DFT results

According to r2SCAN, Sr<sub>3</sub>Cu<sub>3</sub>Ga [No. 12] has an energy above the convex hull of 57 meV/atom, a cohesive energy of 2.98 eV atom⁻¹, a total DOS at the Fermi energy of 0.56 per eV per atom, a Sommerfeld parameter γ from the bare DOS at E<sub>F</sub> of 9.24 mJ/(mol K²) and a D<sub>calc</sub> of 4.71 g/cc. At the r2SCAN level, PtSn2 shows a volume change on formation from the elements of -3.36 %, an enthalpy of formation from the elements of -151.2 kJ/mol and an E<sub>hull</sub> (compound itself excluded from the hull) of -6.9 kJ/mol.